With MACE-MPA-0 (machine-learned potential), we obtain for BaB2GeO6 [R-3] a unit cell volume (hexagonal axes, 30 atoms) of 363.1 Å³.
With revPBE+D3(BJ), we obtain for GaB3N3Sb [Pmm2] a unit cell volume (8 atoms) of 99.31 Å³.
Calculations on cinnabar-type mercury(II) telluride with r²SCAN yield a unit cell volume of 196.6 Å³ and a number of atoms in the cell of 6.
With MS2, we obtain for Co6HfZr2Si6 [C2/m] a unit cell volume (30 atoms) of 395.4 Å³.
Calculations on Hf2ZrC3 [I4/mmm] with GGA-PBEsol yield a unit cell volume (Z = 2) of 148.6 Å³ and a volume per atom of 12.38 Å³.
Calculations on orthorhombic dicalcium germanide with revTPSS yield a unit cell volume (12 atoms) of 331.6 Å³.
With r²SCAN, we obtain for ReVB2 [Amm2] a unit cell volume of 75.20 Å³ and a number of formula units Z of 2.
Calculations on NaAlAsO4F [C2/c] with r²SCAN yield a unit cell volume of 353.8 Å³ and a number of atoms in the cell of 32.
With r²SCAN, we obtain for TiW3 [Immm] a unit cell volume of 126.7 Å³ and a number of atoms in the cell of 8.
Calculations on CsSbO2 [P2_1/m] with HSE06+D3 yield a unit cell volume (Z = 2) of 181.3 Å³.
With r2SCAN+rVV10, we obtain for SnIrO4 [I4_1md] a unit cell volume of 272.2 Å³, a number of formula units Z of 4 and a volume per atom of 11.34 Å³.
With r²SCAN, we obtain for Hg6Si2O7 [C2/m] a unit cell volume of 511.8 Å³ and a number of formula units Z of 2.